Simulation summary

Calculations on MgTaCo2 in Fm-3m with N12 yield a reflectance at 589 nm of 57.51 %, an index of refraction n for 589 nm light of 4.208, an optical constant k at λ = 589 nm of 3.534, an index of refraction n for 193 nm light of 1.128 and an optical constant k at λ = 193 nm of 1.768. Calculations on V6SiC4 in Cmcm with r²SCAN yield a calculated density of 5.67 g/cm3, a ΔE vs. competing phases of 44 meV atom⁻¹, a cohesive energy (E_coh) of 6.35 eV/atom and a Fermi-level density of states of 0.51 per eV per atom. Calculations on Au2SiS3 in Cmc21 with r²SCAN+rVV10 yield a per-atom electron population of the occupied Au(5d) states of 9.6, a DOS-weighted average of E − E_VBM over occupied Au 5d states of -3.58 eV, a per-atom electron population of the occupied Si(3p) states of 2.2, a per-atom electron population of the occupied S(3p) states of 4.6 and a DOS-weighted average of E − E_VBM over occupied S 3p states of -4.12 eV. Calculations on the point defect O_As in BaMgAsF in P4/nmm with r²SCAN with HSE06 band edges yield an unpaired-spin count for q = +1 of 0.00 and an unpaired-spin count for q = 0 of 1.